1. Sc3Ga5O12 (space group #230): r2SCAN, harmonic, at constant volume harmonic heat capacity at 298 K by r2SCAN 374 J/(mol K)